{"formula": "CaMg3Ga2", "sg": "Immm", "xc": "r²SCAN", "interband contribution to ε2 at 3 eV": 13, "interband contribution to ε2 at 5 eV": 3.3}
{"formula": "Pb4Sn3S7", "sg": "Imm2", "xc": "r²SCAN", "remark": "doubtful: the gap is so narrow that the bands may be crossed or inverted", "computed VBM–CBM gap [eV]": 0.04}
{"formula": "NaTl2In3I6", "sg": "C2/m", "xc": "r2SCAN+rVV10", "energy above the convex hull [meV atom⁻¹]": 36, "cohesive energy of the solid [eV per atom]": 2.59, "mass density [g/cm3]": 5.60, "E_form (SOC) [eV per atom]": -0.674}
{"formula": "LaIr2GaSi", "sg": "P4/nmm", "xc": "r²SCAN", "remark": "metallic, and in good metals electrons carry most of the heat", "bulk-to-shear modulus ratio": 3.22, "longitudinal wave velocity [km s⁻¹]": 4.50, "shear-wave speed cs [km s⁻¹]": 2.11, "average sound speed v_avg [km s⁻¹]": 2.38, "Debye temperature [K]": 269, "theoretical minimum κL [W/(m·K)]": 0.70}
{"formula": "Mg2PbI6", "sg": "C2/m", "xc": "r2SCAN+rVV10", "harmonic mean of the directional hole effective masses [mₑ]": 0.897}
{"formula": "Ca4Bi2O9", "sg": "P-3c1", "xc": "HSE", "computed minimum direct band gap [eV]": 3.21}
{"formula": "SnS2/WS2 vdW heterojunction", "xc": "r2SCAN+rVV10 with HSE06 band edges", "conduction-band edge of SnS2 above that of WS2 [eV]": -1.108}
{"formula": "garnet YAG", "case": "diffusion of interstitial tungsten, charge state +2, unpaired electrons: 2", "xc": "r²SCAN", "barrier to long-range migration in three dimensions [eV]": 1.15}
{"formula": "TaAu6Al", "sg": "P4/mmm", "case": "at the lattice parameters of TaPt6Al", "xc": "r²SCAN", "mean distance to the closest neighbouring atom [Å]": 2.764, "⟨dNN⟩ (Au site, 12-fold coordination) [Å]": 2.782}
{"formula": "Zr5GaSn3", "sg": "P63/mcm", "xc": "r²SCAN", "net magnetization [Bohr magnetons per atom]": 0.00}
{"formula": "La3ONSe2", "sg": "C2/m", "case": "at 300 kelvin", "xc": "r²SCAN", "lattice component of thermal conductivity (κl) [W/(m·K)]": 2.6, "κ_lat without phonon-isotope scattering [W/(m·K)]": 2.6, "lattice thermal conductivity κL for 100 nm grains [W/(m·K)]": 1.9, "lattice heat diffusivity [mm²/s]": 1.7, "CV/V [MJ/(m³ K)]": 1.55, "heat-capacity-weighted anharmonic phonon linewidth as a percentage of frequency": 2.0}
{"formula": "SrCuIn", "sg": "C2/m", "xc": "HSE", "volume [Å3/atom]": 26.3}
{"formula": "LiBa4AgC2O10", "sg": "I-42m", "xc": "r²SCAN", "remark": "doubtful", "harmonic mean of the directional hole effective masses [mₑ]": 1.984}
{"formula": "Ta3Mo4", "sg": "I4/mmm", "case": "(101)-oriented surface, 9.5 Å thick film", "xc": "optB88-vdW", "N(E) within ~0.2 eV of EF [states/eV per atom]": 1.089}
{"formula": "MnPdAs", "sg": "Pnma", "xc": "r2SCAN+SOC", "orbital magnetic moment of palladium with spins along the b axis [μ_B]": 0.010, "Pd orbital moment for magnetization along the c axis [μ_B]": 0.014}
{"formula": "Ba6RuNb9O30", "sg": "Cmm2", "case": "double counting: following, bands: r2scan, kelvin: 600", "xc": "r2SCAN+DMFT at 600 K, paramagnetic", "DMFT spectral gap in the paramagnetic state [eV]": 0.0, "DMFT long-time local moment along one axis in the paramagnetic state, maximum over sites [μ_B]": 0.35, "largest single-axis instantaneous local moment from dynamical mean-field theory [μ_B]": 1.34}
{"formula": "K3InPu2S6", "sg": "C2/m", "xc": "r2SCAN+rVV10 shifted to the HSE06 gap", "static refractive index n(0)": 2.25, "electronic part of the relative permittivity (εel)": 5.04, "real refractive index (589 nm)": 2.47, "long-wavelength birefringence": 0.242, "birefringence Δn at 589 nm": 0.468, "photon energy hν at the 1 per micron onset of direct absorption [eV]": 2.24}
{"formula": "Mn3PtN antiperovskite", "xc": "r²SCAN", "unscreened Drude plasma energy [eV]": 2.40, "solar energy absorption of an opaque layer [%]": 47, "visible light transmittance of a 10 nm film [%]": 23, "⟨ε2^inter⟩ (800–2500 nm)": 26}
{"formula": "Fr3Fe2Br8", "sg": "Cm", "xc": "r2SCAN+U+rVV10", "n(Fe 3d) per atom summed over filled states": 6.1, "occupied Fe 3d band centre relative to the VBM [eV]": -5.33, "n(Br 4p) per atom summed over filled states": 5.6, "occupied Br 4p band centre relative to the VBM [eV]": -2.55}
{"formula": "CaSe", "sg": "R-3m", "xc": "HSE06+BSE", "RI at 589 nm (incl. excitons)": 2.218, "experimental value": "CaSe (Fm-3m): refractive index 2.245 (at 656 nm)"}
{"formula": "K2PtF6", "sg": "P-3m1", "case": "at 300 K", "xc": "r²SCAN", "lattice component of thermal conductivity (κl) [W/(m·K)]": 0.94, "κ_lat without phonon-isotope scattering [W/(m·K)]": 0.94, "lattice thermal conductivity κL for 100 nm grains [W/(m·K)]": 0.86, "lattice heat diffusivity [mm²/s]": 0.39, "CV/V [MJ/(m³ K)]": 2.42, "heat-capacity-weighted anharmonic phonon linewidth as a percentage of frequency": 7.9}
{"formula": "a-O0.6364La0.1818Hf0.1818", "case": "substitutional tungsten impurity at the hafnium site, site-averaged", "xc": "HSE", "remark": "this method missed its lab check; a learned potential made the glass", "vertical trap level above the valence band edge for q = +2 → +1 [eV]": 4.18, "vertical (Franck–Condon) +2 → +1 transition level below the CBM [eV]": 1.15, "vertical trap level above the valence band edge for q = +1 → +2 [eV]": 1.92, "vertical (Franck–Condon) +1 → +2 transition level below the CBM [eV]": 3.41, "vertical trap level above the valence band edge for q = +1 → 0 [eV]": 4.73, "vertical (Franck–Condon) +1 → 0 transition level below the CBM [eV]": 0.60}
{"formula": "RbCa2Th2Ti4VO16", "sg": "P21/c", "xc": "HSE", "computed minimum direct band gap [eV]": 1.62}
{"formula": "LaSc2Se4", "sg": "Cmcm", "xc": "r²SCAN", "unscreened Drude plasma energy [eV]": 2.11, "minimum unscreened plasma energy over polarizations [eV]": 1.40, "energy of the lowest-lying plasmon [eV]": 16.92, "solar energy absorption of an opaque layer [%]": 73, "visible light transmittance of a 10 nm film [%]": 81, "hyperbolic bandwidth [eV]": 0.21}